Computed values

We ran DFT-r2SCAN on ZrPd6Ag (P4/mmm, no. 123) and found that its CIE L* is 84, its a* value is -7, its CIELAB b* is 2 and its C* value in CIELAB color space is 7.
We ran DFT-r2SCAN on Sc3Au4Si2 (C2/m, no. 12) and found that its CIE L* is 76, its a* value is -1, its CIELAB b* is 4 and its C* value in CIELAB color space is 4.
We ran DFT-r2SCAN on ZrCu8In3 (R3m, no. 160) and found that its CIE L* is 85, its a* value is 0.00, its CIELAB b* is 5 and its C* value in CIELAB color space is 5.
When La2Pd3Ga (Fmmm, no. 69) is calculated with DFT-r2SCAN, the CIE L* is 73, the a* value is 5, the CIELAB b* is -1 and the C* value in CIELAB color space is 5.
When Ca2YScSe4 (P2/m, no. 10) is calculated with DFT-r2SCAN, the CIE L* is 35, the a* value is 21, the CIELAB b* is -5 and the C* value in CIELAB color space is 22.
When WCrPt6 (P4/mmm, no. 123) is calculated with DFT-r2SCAN, the CIE L* is 82, the a* value is 0.00, the CIELAB b* is -2 and the C* value in CIELAB color space is 2.
When ScZn2Sn2 (Cmcm, no. 63) is calculated with DFT-r2SCAN, the CIE L* is 84, the a* value is 0.00, the CIELAB b* is -2 and the C* value in CIELAB color space is 2.
When CoRh3 (Imm2, no. 44) is calculated with DFT-r2SCAN, the CIE L* is 88, the a* value is 0.00, the CIELAB b* is 1 and the C* value in CIELAB color space is 1.